* ZrAl₂Ge (space group #119): DFT (r2SCAN) shear modulus 80 GPa, Young's modulus 193 GPa
* MgZr₂ (space group #63): DFT (r2SCAN) plasma frequency 2.60 eV, rms Fermi velocity 2.96 ×10⁵ m/s, resistivity times mean free path 23.6 ×10⁻¹⁶ Ω m², lowest plasma frequency 1.84 eV, highest plasma frequency 3.02 eV, resistivity times mean free path along best axis 18.2 ×10⁻¹⁶ Ω m²
* Ca₄Nb₂O₉ (space group #14), CB electrons: r2SCAN + spin-orbit coupling Seebeck coefficient at 900 K (doping 1e+18 per cm³) -754 μV/K, Seebeck coefficient at 900 K (doping 1e+19 per cm³) -555 μV/K, Seebeck coefficient at 900 K (doping 1e+20 per cm³) -358 μV/K, Seebeck coefficient at 900 K (doping 1e+21 per cm³) -166 μV/K
* LuICl₂ (space group #12): r2SCAN+rVV10 shifted to the HSE06 gap refractive index at long wavelengths 1.89, electronic permittivity 3.57, refractive index at 589 nm 1.94, birefringence at long wavelengths 0.092, birefringence at 589 nm 0.108, Abbe number 28
* LaYRh2In4 (space group Amm2): DFT (r2SCAN) states at the Fermi level 0.44 per eV per atom
* Pb2TeS (space group R-3m), temperature: 600, bands: hse06, doping: 20: r2SCAN's bands fitted to HSE06's (with spin-orbit coupling) band gap of the bands used, in HSE06 with spin-orbit coupling, negative for an overlap 0.32 eV
* P4/mmm TiAlN2(001) [rock salt (100)] on P21/m TaS3(10-2): r2SCAN+rVV10 work of separation 0.96 J/m², shortest distance across 2.38 Å, contact potential -2.92 eV
* SrLa₂Fe₂O₇ (space group #107): hybrid DFT (HSE06) theoretical least direct gap 3.70 eV
* Rb₂YGaBr₆ (space group #14): hybrid DFT (HSE06) theoretical least direct gap 4.06 eV, theoretical band gap with spin-orbit coupling 3.96 eV
* AgIrTe4 (space group P2/m): r2SCAN+rVV10 unscreened plasma energy of free electrons 2.40 eV, least unscreened plasma energy over polarisations 1.40 eV, lowest plasmon 18.09 eV, sunlight absorbed by an opaque piece 48 %, daylight through a 10 nm film 28 %, width of hyperbolic range 0.00 eV
* Mn₂₄Ru₅ (space group #5): DFT (r2SCAN) magnetic moment 0.00 μB per atom
* LiAcNI (space group #160): r2SCAN+rVV10 energy above hull 26 meV/atom, cohesive energy 4.26 eV/atom, density 6.18 g/cm³, formation energy with spin-orbit coupling -1.327 eV/atom
* lonsdaleite-type Sn: hybrid DFT (HSE06) theoretical band gap with spin-orbit coupling 0.00 eV; vs experiment: Sn (α): band gap 0.0 eV (300 K, direct)
* PtCl₃I (space group #12), +2.4% biaxial strain in (001), no Poisson relaxation: rVV10 energy relative to the unstrained cell 7.300 meV/atom, mean in-plane stress, positive in tension 1.794 GPa
* Y3CuSiS7 (space group P63): DFT (r2SCAN) gap slope with pressure -26.8 meV/GPa, theoretical gap slope with log volume 1.95 eV, theoretical least direct gap slope with log volume 1.47 eV, hydrostatic bulk modulus 72.5 GPa
* Sc₃As₂Se (space group #71): isotropic Eliashberg theory in r2SCAN superconducting temperature by isotropic Eliashberg theory in r2SCAN, with any correction for spin-orbit coupling 0.0 K
* Ag2SnTe2Se (space group Cmc21), Ag vacancy: DD-RSH-CAM transition level above valence band (0/-1) 0.08 eV, transition level below conduction band (0/-1) 0.59 eV
* MgTiN2 (space group Pnma): DFT (r2SCAN) energy above hull 36 meV/atom, cohesive energy 5.52 eV/atom, density 3.64 g/cm³
* ErCoGa (space group #62): DFT (r2SCAN) elastic constant (C44) 47.9 GPa, elastic constant (C55) 52.1 GPa, elastic constant (C66) 52.6 GPa
* ZrV₃C₄ (space group #166): DFT (r2SCAN) volume 9.9 Å³ per atom
* Fe₂Ga₂Ge₃ (space group #139): DFT (r2SCAN) density 7.00 g/cm³, energy above competing phases 324 meV/atom, cohesive energy 3.55 eV/atom, states at Fermi level 0.37 per eV per atom
* Hf3Be2C4 (space group R-3m): DFT (r2SCAN) phonon-limited resistivity at 300 K 15.0 μΩ cm
* Ni₅Cu₅Zn₂ (space group #12): DFT (r2SCAN) states at the Fermi level per eV per atom of its element (Ni 3d) 0.83, states at the Fermi level per eV per atom of its element (Cu 3d) 0.15, states at the Fermi level per eV per atom of its element (Zn 3d) 0.007
* CeAuSi (space group #187): hybrid DFT (HSE06) theoretical band gap 0.00 eV
* Au₇Sn₂C (space group #64): DFT (r2SCAN) volume 19.3 Å³ per atom
* KSbS₂ (space group #15), temperature: 600, bands: hse06, doping: 21: Boltzmann transport at a constant relaxation time (r2SCAN's bands fitted to HSE06's, with spin-orbit coupling) Seebeck coefficient with 10²¹ holes per cm³ at 600 K from the bands alone 84 μV/K, conductivity mass with 10²¹ holes per cm³ at 600 K 1.54 mₑ, complexity factor with 10²¹ holes per cm³ at 600 K 0.9, peak power factor with holes at 600 K for 10 fs 12.4 μW/(cm K²), peak power factor with holes at 600 K for 10 fs along the best axis 28.8 μW/(cm K²), ratio of the best axis's peak power factor with holes at 600 K to the worst axis's at that doping 7.0
* KIn2AlCl6 (space group P-3m1): r2SCAN+rVV10 electron mass (in the ab plane) 0.61 m_e, electron mass (along c) 8.9 m_e
* defect chalcopyrite ZnGa2S4 (space group I-4), Cr on Zn's site: r2SCAN with HSE06 band edges emission width at 300 K (electron capture at charge +1) 0.36 eV
* Sc₇Cl₁₀ (space group #12): DFT (r2SCAN) theoretical gap slope with log volume 0.00 eV, theoretical least direct gap slope with log volume -0.04 eV, log moment slope with log volume 0.35
* KCoPO₄·H₂O (space group #7): r2SCAN+U highest phonon frequency 3544 cm-1, highest longitudinal phonon frequency at gamma 3544 cm-1, mean phonon frequency 673 cm-1, Debye temperature of the mean phonon frequency 1292 K, widest phonon gap 1856 cm-1, zero point energy 125.2 meV/atom
* ordered Hf₀.₅Zr₀.₅VS₄ (space group #12): rVV10 (remark: without LO-TO splitting) highest zone-center phonon 338 cm⁻¹
* CaPtP₆ (space group #12): DFT (r2SCAN) theoretical smallest direct gap 0.922 eV